| Formula | Symmetry | Functional | Result |
|---|---|---|---|
| Ca$_{2}$Pd$_{3}$Au | R-3m | r2SCAN meta-GGA | spin polarization of the current (negative for minority spin) 0.00 %; minimum plasma frequency over all directions 3.90 eV; max. eigenvalue of the ω$_{p}$ tensor 4.89 eV; bulk resistivity times mean free path, ρ$_{0λ}$ 17.2 10⁻¹⁶ Ω m²; ρλ along the best axis 13.7 10⁻¹⁶ Ω m²; resistivity times electron mean free path along the axis where the product is largest 19.7 10⁻¹⁶ Ω m² |
| YTe3Se | P4/nmm | r2SCAN meta-GGA | spin polarization of the current (negative for minority spin) 0.00 %; minimum plasma frequency over all directions 0.48 eV; max. eigenvalue of the ω$_{p}$ tensor 8.52 eV; bulk resistivity times mean free path, ρ$_{0λ}$ 15.9 10⁻¹⁶ Ω m²; ρλ along the best axis 10.6 10⁻¹⁶ Ω m²; root-mean-square Fermi speed ⟨v_F²⟩^(1/2) 14.42 10⁵ m/s |
| Chevrel-phase Mo$_{3}$S$_{4}$ | - | r2SCAN+rVV10 | spin polarization of the current (negative for minority spin) 0.00 %; root-mean-square Fermi speed ⟨v_F²⟩^(1/2) 1.92 10⁵ m/s; minimum plasma frequency over all directions 1.60 eV; bulk resistivity times mean free path, ρ$_{0λ}$ 37.6 10⁻¹⁶ Ω m²; ρλ along the best axis 35.9 10⁻¹⁶ Ω m²; resistivity times electron mean free path along the axis where the product is largest 38.5 10⁻¹⁶ Ω m² |
| Ta$_{3}$Al | Pm-3n | r2SCAN meta-GGA | spin polarization of the current (negative for minority spin) 0.00 %; minimum plasma frequency over all directions 4.60 eV; max. eigenvalue of the ω$_{p}$ tensor 4.60 eV; bulk resistivity times mean free path, ρ$_{0λ}$ 8.1 10⁻¹⁶ Ω m²; ρλ along the best axis 8.1 10⁻¹⁶ Ω m²; resistivity times electron mean free path along the axis where the product is largest 8.1 10⁻¹⁶ Ω m² |
| Mg$_{6}$InGa$_{3}$ | P2$_{1}$/m | r2SCAN meta-GGA | spin polarization of the current (negative for minority spin) 0.00 %; minimum plasma frequency over all directions 5.42 eV; max. eigenvalue of the ω$_{p}$ tensor 6.31 eV; bulk resistivity times mean free path, ρ$_{0λ}$ 13.0 10⁻¹⁶ Ω m²; ρλ along the best axis 11.8 10⁻¹⁶ Ω m²; resistivity times electron mean free path along the axis where the product is largest 15.1 10⁻¹⁶ Ω m² |
| TiNi$_{3}$H | Pm-3m | r2SCAN meta-GGA | spin polarization of the current (negative for minority spin) 33 %; minimum plasma frequency over all directions 2.71 eV; max. eigenvalue of the ω$_{p}$ tensor 2.71 eV; bulk resistivity times mean free path, ρ$_{0λ}$ 13.3 10⁻¹⁶ Ω m²; ρλ along the best axis 13.3 10⁻¹⁶ Ω m²; resistivity times electron mean free path along the axis where the product is largest 13.3 10⁻¹⁶ Ω m² |
| Cd2SbTe | P-6m2 | r2SCAN+rVV10 | spin polarization of the current (negative for minority spin) 0.00 %; root-mean-square Fermi speed ⟨v_F²⟩^(1/2) 8.49 10⁵ m/s; minimum plasma frequency over all directions 2.91 eV; bulk resistivity times mean free path, ρ$_{0λ}$ 20.6 10⁻¹⁶ Ω m²; ρλ along the best axis 15.8 10⁻¹⁶ Ω m²; resistivity times electron mean free path along the axis where the product is largest 51.0 10⁻¹⁶ Ω m² |
| TiTa2S6 | P-31m | r2SCAN+rVV10 | spin polarization of the current (negative for minority spin) 0.00 %; root-mean-square Fermi speed ⟨v_F²⟩^(1/2) 5.14 10⁵ m/s; minimum plasma frequency over all directions 1.35 eV; bulk resistivity times mean free path, ρ$_{0λ}$ 17.2 10⁻¹⁶ Ω m²; ρλ along the best axis 12.0 10⁻¹⁶ Ω m²; resistivity times electron mean free path along the axis where the product is largest 131.4 10⁻¹⁶ Ω m² |
| thiospinel NiRh$_{2}$S$_{4}$ | - | r2SCAN meta-GGA | spin polarization of the current (negative for minority spin) 0.00 %; minimum plasma frequency over all directions 2.12 eV; max. eigenvalue of the ω$_{p}$ tensor 2.12 eV; bulk resistivity times mean free path, ρ$_{0λ}$ 29.3 10⁻¹⁶ Ω m²; ρλ along the best axis 29.3 10⁻¹⁶ Ω m²; resistivity times electron mean free path along the axis where the product is largest 29.3 10⁻¹⁶ Ω m² |